DFT results

Calculations on Ca$_4$As$_2$ClI (No. 166) with HSE06 yield a unit cell volume (hexagonal axes) of 699.0 Å³ and a number of formula units Z of 3.

Calculations on rubidium silver uranium sulfide (RbAgUS$_3$) (No. 63) with r2SCAN+rVV10 yield a unit cell volume (24 atoms) of 616.8 Å³.